Calculated properties

According to r2SCAN, PdLi4H4 in No. 63 has a cell volume per atom of 9.2 Å³/atom.

According to r2SCAN, TaZr2SbN4 in No. 187 has a cell volume per atom of 13.2 Å³/atom.